When nine-layer rhombohedral BaRuO$_{3}$ is calculated with revPBE+D3, the calculated VBM–CBM gap is 0.00 eV.
We ran rVV10 on a sheet of Hf2TaS4Se2 [C2/m] (1 layer) and found that its cleavage energy is 0.39 J/m^2.
We ran r2SCAN+rVV10 on RbLa$_{2}$Br$_{6}$ [C2/m] and found that its net magnetization is 0.00 μ_B/atom.
We ran PBEsol on Zr$_{3}$Ru$_{3}$Ge$_{2}$Si [P$\bar{6}$2m] and found that its average volume per atom is 15.9 Å³ per atom.